DFT results

When Bi2FeO6 (P312) is calculated with Meep, on r²SCAN+U, the wire-grid polarisation extinction ratio for 365 nm light is 13.1 dB and the 365 nm transmittance as a wire-grid polarizer is 72 %.